Simulation summary

| Compound | Method | Unit cell volume (88 atoms) [Å³] |
|---|---|---|
| pyrochlore Y2Ge2O7 | r2SCAN | 975.0 |